At the r²SCAN level, ZrP2 in Pnma shows a magnetic moment of 0.00 μB/formula unit.

At the r²SCAN+rVV10 level, ZnGd<sub>2</sub>Sb<sub>4</sub> in P-4m2 shows a magnetic moment per formula unit of 0.00 μB.

According to r²SCAN, Zr3Ir3PbBi2 in Imm2 has a net magnetisation per formula unit of 0.00 Bohr magnetons.

At the r²SCAN level, Mg2Pt2BiSb in P21/m shows a net magnetisation per formula unit of 0.00 Bohr magnetons.

According to r²SCAN+U, PtCu<sub>2</sub>Y<sub>2</sub>SrBa<sub>2</sub>O<sub>10</sub> in C2/m has a net magnetic moment of 0.00 μB/formula unit.

According to HSE06, La4AgO7 in C2/m has a net moment per formula unit of 0.00 μB.

At the PBEsol level, FeMn in Cmmm (remark: doubtful) shows a magnetic moment per formula unit of 0.00 μB.

According to r²SCAN, SnV2Br6 in P2221 has a net magnetic moment of 0.00 μB/formula unit.

At the r²SCAN+rVV10 level, Si<sub>3</sub>S<sub>5</sub> in P-1 shows a total spin moment of 0.00 μB/formula unit.

According to r²SCAN+rVV10, SnIn<sub>3</sub> in C2/m has a magnetic moment of 0.00 μB/formula unit.

According to r²SCAN, SnFe<sub>3</sub>Si in R-3m has a net magnetic moment of 6.53 μB per formula unit.

At the PBE level, CoPtCu6 in P-6m2 (remark: another spin order may be lower) shows a total spin moment of 1.55 μB per formula unit.

At the r²SCAN+rVV10 level, Rb2LiInI6 in Fm-3m shows a magnetic moment per formula unit of 0.00 μB.

At the r²SCAN level, PbFe<sub>3</sub>Si<sub>2</sub> in P6/mmm shows a magnetic moment of 0.00 μB/formula unit.

At the r²SCAN+rVV10 level, K<sub>4</sub>Hf<sub>2</sub>O<sub>2</sub>F<sub>10</sub> in C2/m shows a net magnetic moment of 0.00 μB per formula unit.

At the r²SCAN+rVV10 level, InK<sub>3</sub>P<sub>2</sub> in Ibam shows a total magnetic moment of 0.00 μB per formula unit.

According to r²SCAN, LiMgPdSn-type AlNiCoMn has a magnetic moment of 5.0 μB per formula unit.

At the BLYP level, nickel orthosilicate in Fd-3m (remark: in its own antiferromagnetic order) shows a net moment per formula unit of 0.00 μB.

According to r²SCAN, Nb<sub>4</sub>Sc<sub>4</sub>F<sub>27</sub> in P-1 (remark: the magnetic order is undecided) has a magnetic moment of 1.00 μB per formula unit.

At the r²SCAN level, Cs20Li2Cu8GeNb8MoTe40 in C2 shows a magnetic moment of 0.00 μB per formula unit.

According to r²SCAN, silver bismuth telluride in R-3m has a total magnetic moment of 0.00 μB/formula unit.

At the rev-vdW-DF2 level, TaNi3 in P21/m shows a total spin moment per formula unit of 0.00 μB.

According to r²SCAN, CoCuNa<sub>2</sub>Se<sub>2</sub> in Pmma has a total spin moment of 0.00 μB/formula unit.

At the r²SCAN level, FeLaSb<sub>2</sub> in Pmma shows a magnetic moment of 0.00 μB per formula unit.